According to r2SCAN meta-GGA, monoclinic Zn2AuBa8 (space group C2/m, No. 12) has a partial DOS of Ba 5d states at EF per eV and Ba atom of 0.87, a partial DOS of Au 5d states at EF per eV and Au atom of 0.025 and a partial DOS of Zn 3d states at EF per eV and Zn atom of 0.004.

At the r2SCAN meta-GGA level, CaCuAl3 (space group Pnma) shows a partial DOS of Ca 3d states at EF per eV and Ca atom of 0.34, a partial DOS of Cu 3d states at EF per eV and Cu atom of 0.069 and a partial DOS of Al 3p states at EF per eV and Al atom of 0.23.

At the r2SCAN meta-GGA level, tetragonal Zn4PdCa5 (space group P4/mmm, No. 123) shows a partial DOS of Ca 3d states at EF per eV and Ca atom of 0.51, a partial DOS of Pd 4d states at EF per eV and Pd atom of 0.060 and a partial DOS of Zn 3d states at EF per eV and Zn atom of 0.005.

According to r2SCAN meta-GGA, La3NiGa3Sn2 (space group P-62m) has a partial DOS of La 5d states at EF per eV and La atom of 0.73, a partial DOS of La 4f states at EF per eV and La atom of 0.069, a partial DOS of Ni 3d states at EF per eV and Ni atom of 0.94, a partial DOS of Ga 4s states at EF per eV and Ga atom of 0.073, a partial DOS of Ga 4p states at EF per eV and Ga atom of 0.27 and a partial DOS of Sn 5s states at EF per eV and Sn atom of 0.020.

According to r2SCAN meta-GGA, Tb3Ni6Al2 (space group Im-3m) has a partial DOS of Tb 5d states at EF per eV and Tb atom of 0.73, a partial DOS of Ni 3d states at EF per eV and Ni atom of 0.36 and a partial DOS of Al 3p states at EF per eV and Al atom of 0.57.

According to r2SCAN meta-GGA, SrPt2GaSi (space group P4/nmm) has a partial DOS of Sr 4d states at EF per eV and Sr atom of 0.53, a partial DOS of Pt 5d states at EF per eV and Pt atom of 0.40, a partial DOS of Ga 4s states at EF per eV and Ga atom of 0.074, a partial DOS of Ga 4p states at EF per eV and Ga atom of 0.54 and a partial DOS of Si 3p states at EF per eV and Si atom of 0.49.

According to r2SCAN meta-GGA, monoclinic Al2InAu8 (space group C2/m, No. 12) has a partial DOS of Au 5d states at EF per eV and Au atom of 0.066, a partial DOS of In 5s states at EF per eV and In atom of 0.11, a partial DOS of In 5p states at EF per eV and In atom of 0.34 and a partial DOS of Al 3p states at EF per eV and Al atom of 0.27.

According to r2SCAN meta-GGA, trigonal PtPdGe2 (space group P-3m1, No. 164) has a partial DOS of Pd 4d states at EF per eV and Pd atom of 0.32, a partial DOS of Pt 5d states at EF per eV and Pt atom of 0.31, a partial DOS of Ge 4s states at EF per eV and Ge atom of 0.090 and a partial DOS of Ge 4p states at EF per eV and Ge atom of 0.44.

According to r2SCAN meta-GGA, cubic Ga2Sc6CO (space group Fm-3m, No. 225) has a partial DOS of Sc 3d states at EF per eV and Sc atom of 0.70, a partial DOS of Ga 4s states at EF per eV and Ga atom of 0.001, a partial DOS of Ga 4p states at EF per eV and Ga atom of 0.008, a partial DOS of C 2p states at EF per eV and C atom of 0.026 and a partial DOS of O 2p states at EF per eV and O atom of 0.021.

At the r2SCAN meta-GGA level, CuTiTe2 (space group P21/m) shows a partial DOS of Cu 3d states at EF per eV and Cu atom of 0.046, a partial DOS of Ti 3d states at EF per eV and Ti atom of 0.50, a partial DOS of Te 5s states at EF per eV and Te atom of 0.004 and a partial DOS of Te 5p states at EF per eV and Te atom of 0.085.

At the r2SCAN meta-GGA level, orthorhombic In2Au8Cr (space group Immm, No. 71) shows a partial DOS of Cr 3d states at EF per eV and Cr atom of 0.55, a partial DOS of Au 5d states at EF per eV and Au atom of 0.083, a partial DOS of In 5s states at EF per eV and In atom of 0.15 and a partial DOS of In 5p states at EF per eV and In atom of 0.38.

According to r2SCAN meta-GGA, hexagonal InAgY (space group P-62m, No. 189) has a partial DOS of Y 4d states at EF per eV and Y atom of 0.63, a partial DOS of Ag 4d states at EF per eV and Ag atom of 0.040, a partial DOS of In 5s states at EF per eV and In atom of 0.023 and a partial DOS of In 5p states at EF per eV and In atom of 0.30.

According to r2SCAN meta-GGA, tetragonal PtNbHf2 (space group P4/mmm, No. 123) has a partial DOS of Hf 5d states at EF per eV and Hf atom of 0.67, a partial DOS of Nb 4d states at EF per eV and Nb atom of 1.14 and a partial DOS of Pt 5d states at EF per eV and Pt atom of 0.18.

At the r2SCAN meta-GGA level, Y3Ni2Au (space group P4/mmm) shows a partial DOS of Y 4d states at EF per eV and Y atom of 0.64, a partial DOS of Ni 3d states at EF per eV and Ni atom of 0.51 and a partial DOS of Au 5d states at EF per eV and Au atom of 0.080.

At the r2SCAN meta-GGA level, monoclinic SnGa4Zn4 (space group C2/m, No. 12) shows a partial DOS of Zn 3d states at EF per eV and Zn atom of 0.009, a partial DOS of Ga 4s states at EF per eV and Ga atom of 0.068, a partial DOS of Ga 4p states at EF per eV and Ga atom of 0.31, a partial DOS of Sn 5s states at EF per eV and Sn atom of 0.061 and a partial DOS of Sn 5p states at EF per eV and Sn atom of 0.44.

At the r2SCAN meta-GGA level, Ni2FeGe (space group P21/m) shows a partial DOS of Ni 3d states at EF per eV and Ni atom of 0.60, a partial DOS of Fe 3d states at EF per eV and Fe atom of 0.77, a partial DOS of Ge 4s states at EF per eV and Ge atom of 0.054 and a partial DOS of Ge 4p states at EF per eV and Ge atom of 0.24.

According to r2SCAN meta-GGA, monoclinic RhCo5Hf6 (space group C2/m, No. 12) has a partial DOS of Hf 5d states at EF per eV and Hf atom of 0.43, a partial DOS of Co 3d states at EF per eV and Co atom of 0.29 and a partial DOS of Rh 4d states at EF per eV and Rh atom of 0.19.

At the r2SCAN meta-GGA level, monoclinic NiNbHfGe2 (space group C2/m, No. 12) shows a partial DOS of Hf 5d states at EF per eV and Hf atom of 0.64, a partial DOS of Nb 4d states at EF per eV and Nb atom of 0.87, a partial DOS of Ni 3d states at EF per eV and Ni atom of 0.44, a partial DOS of Ge 4s states at EF per eV and Ge atom of 0.008 and a partial DOS of Ge 4p states at EF per eV and Ge atom of 0.11.

At the r2SCAN meta-GGA level, monoclinic NbTi5C6 (space group C2/m, No. 12) shows a partial DOS of Ti 3d states at EF per eV and Ti atom of 0.23, a partial DOS of Nb 4d states at EF per eV and Nb atom of 0.26 and a partial DOS of C 2p states at EF per eV and C atom of 0.14.

At the r2SCAN meta-GGA level, hexagonal In3Hf4 (space group P6/mmm, No. 191) shows a partial DOS of Hf 5d states at EF per eV and Hf atom of 0.39, a partial DOS of In 5s states at EF per eV and In atom of 0.008 and a partial DOS of In 5p states at EF per eV and In atom of 0.072.

According to r2SCAN meta-GGA, Dy3Ru4Si12 (space group Cmce) has a partial DOS of Dy 5d states at EF per eV and Dy atom of 0.30, a partial DOS of Ru 4d states at EF per eV and Ru atom of 0.30 and a partial DOS of Si 3p states at EF per eV and Si atom of 0.11.

According to r2SCAN meta-GGA, orthorhombic Al6Mn6Sc (space group Imm2, No. 44) has a partial DOS of Sc 3d states at EF per eV and Sc atom of 0.61, a partial DOS of Mn 3d states at EF per eV and Mn atom of 0.57 and a partial DOS of Al 3p states at EF per eV and Al atom of 0.22.

At the r2SCAN meta-GGA level, tetragonal CuNiHf4 (space group P4/mmm, No. 123) shows a partial DOS of Hf 5d states at EF per eV and Hf atom of 0.57, a partial DOS of Ni 3d states at EF per eV and Ni atom of 0.67 and a partial DOS of Cu 3d states at EF per eV and Cu atom of 0.10.

According to r2SCAN meta-GGA, cubic Ga6FeTb4Ge6 (space group Im-3m, No. 229) has a partial DOS of Tb 5d states at EF per eV and Tb atom of 0.34, a partial DOS of Fe 3d states at EF per eV and Fe atom of 0.77, a partial DOS of Ga 4s states at EF per eV and Ga atom of 0.064, a partial DOS of Ga 4p states at EF per eV and Ga atom of 0.16, a partial DOS of Ge 4s states at EF per eV and Ge atom of 0.052 and a partial DOS of Ge 4p states at EF per eV and Ge atom of 0.23.